First-principles data

Formula  Symmetry  Case  Theory  Remark  Result  expt.
V4Fe  C2/m  -  r²SCAN  -  density 6.80 g/cm^3  -
Cd8Zn24Se32Br  #160  without spin polarization  r²SCAN  -  density 5.33 g/cm^3; cohesive energy 2.69 eV per atom; DOS at the Fermi level 0.249 per eV per atom  -
Ag3AuS2  #166  -  HSE06  -  density 6.162 g/cm^3; ⟨dNN⟩ 2.327 angstrom; length of lattice vector a 7.897 angstrom; lattice constant c 8.753 angstrom; mean bond length between the S site and its 4 nearest neighbours 2.346 angstrom  Ag3AuS2 (uytenbogaardtite, R-3c): density 8.45 g/cm³ (calculated from cell, X-ray)
Ba8Sr7Bi8In8TiO48  #1  -  B3LYP  -  density 6.92 g/cm^3; energy above the lowest-energy combination of other phases 58 meV/atom  -
Hg2Cd3S4Te  #160  -  r²SCAN  -  density 6.013 g/cm^3; ⟨dNN⟩ 2.577 angstrom; length of lattice vector a 4.263 angstrom; lattice constant c 52.34 angstrom; mean bond length between the Hg site and its 4 nearest neighbours 2.684 angstrom  -
Ta2Fe3Mn  #166  -  r²SCAN  -  density 12.04 g/cm^3; ⟨dNN⟩ 2.556 angstrom; length of lattice vector a 4.825 angstrom; lattice constant c 12.00 angstrom; mean bond length between the Fe site and its 6 nearest neighbours 2.421 angstrom  -
Fe7Ni2Al  P4/mmm  -  r²SCAN  -  density 7.62 g/cm^3; energy above the lowest-energy combination of other phases 23 meV/atom; cohesive energy 4.71 eV per atom; DOS at the Fermi level 0.62 per eV per atom  -
Ba13Sn5Te12  #164  -  PBEsol  -  density 5.46 g/cm^3; energy above the lowest-energy combination of other phases 25 meV/atom; DOS at the Fermi level 0.07 per eV per atom  -
TiSi2N4  #164  -  r²SCAN  -  density 3.64 g/cm^3; cohesive energy 6.06 eV per atom  -
CaHg2O3  C2/c  -  r2SCAN+rVV10  -  density 8.66 g/cm^3; energy above the lowest-energy combination of other phases 13 meV/atom; cohesive energy 3.48 eV per atom  -
ordered Sc0.8In0.2N  #12  -  r²SCAN  -  density 5.21 g/cm^3; energy above the lowest-energy combination of other phases 58 meV/atom; cohesive energy 5.95 eV per atom  -
cubic GaSb  -  -  r²SCAN  -  density 5.516 g/cm^3; ⟨dNN⟩ 2.655 angstrom; length of lattice vector a 6.132 angstrom; average distance d_avg from Sb to the 4 nearest atoms 2.655 angstrom  density 5.61 g/cm³ (cubic), a = 6.09 Å (cubic, single crystal)
MgPNS2  #82  -  r2SCAN+rVV10  -  density 2.30 g/cm^3; energy above the lowest-energy combination of other phases 89 meV/atom; cohesive energy 4.15 eV per atom  -
BaCu9Al4  #140  -  r²SCAN  -  density 6.54 g/cm^3; energy above the lowest-energy combination of other phases -3 meV/atom; cohesive energy 3.90 eV per atom; DOS at the Fermi level 0.43 per eV per atom  -
orthorhombic CaTiO3  -  -  r²SCAN  -  density 4.05 g/cm^3; energy above the lowest-energy combination of other phases -32 meV/atom; cohesive energy 6.51 eV per atom  density 4.1 g/cm³ (orthorhombic phase II, 298 K)
a-Si0.54Al0.24Y0.22O1.64N0.09  -  -  r2SCAN+rVV10  a learned potential made the glass  density 3.16 g/cm^3  -